Computed values

monoclinic Mo1 O5 P1 (Cc) by r2SCAN+U shifted to the HSE06 gap → n_∞ 1.99, optical dielectric constant 3.95, refractive index at a wavelength of 589 nm 2.06, zero-frequency electronic birefringence Δn(0) 0.189, birefringence at a wavelength of 589 nm 0.206, energy at which direct absorption first reaches 1 per micrometre 3.31 eV
monoclinic Cd1 Hg1 Mg1 Te4 Zn1 (Cm), -1% biaxial strain parallel to (010) by SevenNet-l3i5 (machine-learned potential) → frequency of the lowest Γ-point optical mode (negative values denote imaginary frequencies) 21.21 cm⁻¹
tetragonal K2 Li2 Se1 Te1 (P4mm), -2.4% uniaxial strain parallel to [110] by PBEsol → low-frequency dielectric constant 8.5
tetragonal Cu3 P1 Se4 (I-42m), substitutional Cr impurity at the Cu site (Cr_Cu), crystallographic site 4d, (x, y, z) = (0, 0.5, 0.25) by r2SCAN with HSE06 band edges → unpaired-electron count n_unp at a net charge of +1 4, unpaired-electron count n_unp at a net charge of 0 5
CsBiGeS4 (P21/c) by revPBE+D3 → theoretical minimum direct energy gap 1.90 eV
C14 ZrAl2 (P63/mmc), (10-11) surface, ending in half a plane of Zr over 2 Al and, on the other side, ending in half a plane of Zr over ZrAl by r2SCAN → avg. surface energy γ_s 1.82 J/m^2, directionally averaged mean tensile surface stress f 2.1 N/m
schafarzikite-type ZnSb2O4, O vacancy (V_O), Wyckoff position 8h (0.14, 0.4, 0) by r2SCAN with HSE06 band edges (remark: further charges may be stable) → emission linewidth at 300 K for hole capture by the 0 charge state 0.48 eV
triclinic C2H18MnN2O12S2 (P-1) by r2SCAN + spin-orbit coupling → magnetocrystalline anisotropy energy per unit volume 0.0092 MJ/m³, MAE 0.018 meV per magnetic atom, spin magnetisation 0.19 T
tetragonal Pd7 Sn2 Zr1 (I4/mmm) by r2SCAN → formation enthalpy -0.59 eV per atom
tetragonal As1 Cu1 K1 Na1 S4 (I-4) by r2SCAN+rVV10 → compression modulus 38 GPa
triclinic Co2 Mn3 O24 P6 Ti1 (P1) by r2SCAN+U → 45 component of the elastic stiffness tensor in Voigt notation -0.2 GPa, 46 component of the elastic stiffness tensor in Voigt notation 17.4 GPa, 56 component of the elastic stiffness tensor in Voigt notation 0.5 GPa
monoclinic Cu2 Hf1 Se5 Sr2 (C2/m) by r2SCAN → energy separation between the two highest valence bands 0.03 eV
orthorhombic Au1 Ba1 In1 Sr1 (Amm2) by r2SCAN → Fermi-level density of states g(E_F) in the presence of SOC 0.75 per eV per atom
Fm-3m MgS(100)/I4/mmm BaO2(001) interface by r2SCAN+rVV10 → W_sep 1.02 J/m^2, shortest distance across the interface 2.19 Å, interface dipole barrier 1.58 eV
SrCaSn2O6 (Pmc21), at 600 K by r2SCAN → cubic force at classical thermal amplitudes (% of harmonic) 21, four-phonon scattering as a percentage of all scattering of heat-carrying phonons 15, wave-like tunneling share of κ_L in percent 27
tetragonal Fe6 Mn2 Pd1 Pt1 (P4mm) by MACE-MPA-0 (machine-learned potential) (remark: without LO-TO splitting) → highest Γ-point phonon frequency 216 cm⁻¹